First-principles data

Formula  Symmetry  Case  lab value  Functional  Remark  Result
RbAlO2  I-42d  (110) surface, 7.9 Å film  -  HSE06  -  average nearest-neighbor distance 1.987 Å; vertical distance between the film's topmost and bottommost nuclei 6.933 Å; shortest interatomic contact 1.661 Å
cubic Cr4WTi  F-43m  -  -  r2SCAN  -  N(EF) with SOC 0.89 per eV per atom; cohesion energy calculated with SO coupling 4.22 eV/atom
corundum (Al2O3)  -  magnesium substituting for aluminum (Mg_Al)  Al2O3 (sapphire, R-3c): defect level above the valence band 0.7 eV (single crystal, for Mg, 220 to 300 K, acceptor, thermal energy to free trapped hole, compensated crystals after UV excitation, thermal recombination kinetics)  DD-RSH-CAM  further charges may be stable  (+/0) donor level above the valence band 1.61 eV; (+/0) donor level below the conduction band 8.45 eV; (0/-) acceptor level above the valence band 2.22 eV; (0/-) acceptor level below the conduction band 7.83 eV
fcc Ag(110) on cubic ZnGa2O4(110), coincidence cell 2  -  -  -  r2SCAN+rVV10  -  smallest cross-interface atomic separation 2.25 Å; dipole potential step across the interface -0.750 eV
orthorhombic CdBa2As2  Cmc21  -  -  r2SCAN and r2SCAN+rVV10  -  maximum Pockels coefficient r_max 1.11 pm/V; maximum electro-optic figure of merit n³r 33.2 pm/V; largest n³r divided by the dielectric constant along the field 1.95 pm/V
monoclinic Ta4Ti2CaN10  Cm  -  -  r2SCAN  -  ΔEf -1.4 eV/atom
tetragonal SnFeNa2S4  I-4  -  -  r2SCAN+rVV10  -  mean atomic volume 24 Å3/atom
tetragonal CrMoTa4  P4/mmm  -  -  PET-OMat-S (machine-learned potential)  -  min. optical phonon freq. at Γ (imag. as negative) 45.55 cm⁻¹
hexagonal YLuO3  P63/mmc  -  -  r2SCAN  -  elongation of the Wulff shape 1.43; equilibrium morphology flatness 1; largest {hkl} Wulff area fraction 53 %; Wulff-averaged surface energy 1.27 J m⁻²; energy of formation of a 5 nm nanocrystal -3.640 eV/atom; degree of sphericity of the equilibrium crystal habit 0.92
amorphous hafnium tantalum silicon oxide (Hf0.66Ta0.21Si0.13O2.105)  -  -  -  r2SCAN+rVV10  a learned potential made the glass  k_min(300 K) in the Cahill-Pohl model 0.85 W/m-K; high-temperature minimum thermal conductivity (Cahill model) 0.93 W/m-K; longitudinal sound velocity vl 4.52 km s⁻¹; transverse acoustic velocity 2.38 km s⁻¹
TlMnTeO6  P312  -  -  r2SCAN  -  Te-site Vzz 4.29 ×10²¹ V/m²; (Vxx − Vyy)/Vzz at the Te site 0.01; O-site Vzz -10.1 ×10²¹ V/m²; (Vxx − Vyy)/Vzz at the O site 0.67; unsigned quadrupole coupling constant (QCC) of O 6.28 MHz; highest O NQR frequency 1.75 MHz
SrSbO3  P21/c  (010) surface  -  r2SCAN  -  surface energy γ 0.5 J m⁻²